Computed values

Q: What does BEEF-vdW give for CoB (cobalt monoboride) [Pnma, #62]?
A: The formation energy is -0.3 eV/atom.

Task: estimate the HSE06 result for Ga4SnSb2Se [I-42m].
Answer: computed least direct gap 0.67 eV

Q: What does TM give for C52H46O4 [P-1, #2]?
A: The computed band gap is 2.0 eV.

Q: What does r²SCAN give for Ba2PtF6 [Cmce, #64]?
A: The electrons per atom (filled shells, Ba 5p) is 5.9, the band centre from the valence band top (filled shells, Ba 5p) is -11.04 eV, the electrons per atom (filled shells, Pt 5d) is 8.3, the band centre from the valence band top (filled shells, Pt 5d) is -1.05 eV, the electrons per atom (filled shells, F 2p) is 5.7 and the band centre from the valence band top (filled shells, F 2p) is -4.10 eV.

Q: What does HSE06 give for As2Te [P-3m1, #164]?
A: The computed band gap is 0.0 eV.

Q: What does r²SCAN+U give for NiScRhO5 [P-1, #2]?
A: The formation energy is -1.8 eV/atom.

Task: estimate the r²SCAN result for CoZnSb [F-43m].
Answer: shear modulus 43.7 GPa, Young's modulus 117 GPa, Poisson ratio 0.34, density 8.18 g/cm³, hydrostatic bulk modulus 121 GPa and universal anisotropy index 0.04

Task: estimate the HSE06 with spin–orbit coupling result for In0.5Al0.5P/In0.0625Al0.9375As0.9375P0.0625 on GaAs(110).
Answer: hole barrier from the first layer into the second -0.251 eV, computed first layer's gap 2.168 eV and computed second layer's gap 1.912 eV

Task: estimate the HSE06 result for the N_O defect in La3SbO3 [C2/m, #12] (site 4i at 0.34 0 0.99).
Answer: transition level above valence band (0/-1) 0.00 eV and transition level below conduction band (0/-1) 1.30 eV

Q: What does r²SCAN give for LiCaVO4 [Cmcm, #63]?
A: The nearest neighbours (V–O) is 1.69 Å, the nearest neighbours (Li–O) is 2.04 Å and the nearest neighbours (Ca–O) is 2.33 Å.

Task: estimate the HSE06 result for NbSe2 (niobium diselenide) [P-6m2, #187] (layer: kind 2 of 3).
Answer: computed layer band gap 0.50 eV

Task: estimate the r²SCAN result for A15 V3Ir.
Answer: formation energy -0.6 eV/atom

Q: What does r²SCAN+rVV10 give for Ba2CaYTe4 [P2/m]?
A: The states at the Fermi level is 0.28 per eV per atom.

Q: What does r²SCAN give for Ta2Nb4C3As3 [C2/c, #15]?
A: The nearest neighbours (Ta–C) is 2.20 Å, the nearest neighbours (Nb–C) is 2.24 Å and the nearest neighbours (Nb–As) is 2.66 Å.

Q: What does HSE06 with spin–orbit coupling give for marcasite-type ruthenium diarsenide?
A: The undoped Seebeck coefficient (600 K) is 313 μV/K and the undoped Seebeck coefficient (900 K) is 167 μV/K.

Task: estimate the r²SCAN result for Rb3Pa2PuO9 [P-3m1, #164].
Answer: volume 16 Å³/atom

Task: estimate the r²SCAN result for CoRhPt6 [P4/mmm, #123] (remark: metallic, and in good metals electrons carry most of the heat).
Answer: bulk over shear modulus 2.56, longitudinal sound speed 4.47 km/s, transverse sound speed 2.26 km/s, mean sound speed 2.54 km/s, Debye temperature 308 K and minimum lattice thermal conductivity 0.83 W/(m K)

Q: What does Meep, on r²SCAN with the gap of HSE06 give for Ag3SnGe4P6 [I-42m, #121]?
A: The wire-grid extinction ratio at 365 nm is 57.3 dB and the wire-grid transmittance at 365 nm is 57 %.

Q: What does r²SCAN+U give for MgNiGe2O6 [P21/c]?
A: The nearest neighbours (Ge–O) is 1.71 Å, the nearest neighbours (Mg–O) is 2.01 Å and the nearest neighbours (Ni–O) is 2.02 Å.

Task: estimate the r²SCAN result for Ta7Ir [Pm-3, #200].
Answer: states at the Fermi level per eV per atom of its element (Ta 5d) 0.84 and states at the Fermi level per eV per atom of its element (Ir 5d) 0.31

Task: estimate the r²SCAN+rVV10 result for Pd(001) on LaGaO3(120) (orthorhombic perovskite structure) (remark: this method failed a lab check: a work of adhesion's change between two substrates).
Answer: work of separation 1.37 J/m², work of adhesion (at most twice the metal's surface energy) 1.37 J/m² and contact angle 110 degrees

Task: estimate the r²SCAN with HSE06 band edges result for the Be_B defect in CsTaB2O6 [Pmn21, #31] (remark: further charges may be stable).
Answer: unpaired electrons (charge 0) 1 and unpaired electrons (charge -1) 0.00

Q: What does r²SCAN+rVV10 give for ordered InI0.5Cl0.5 [I-4m2, #119]?
A: The formation energy is -0.7 eV/atom.

Q: What does r²SCAN+rVV10 give for KCdPuTe3 [Cmcm, #63]?
A: The site moments (Pu) is 5.00 μB.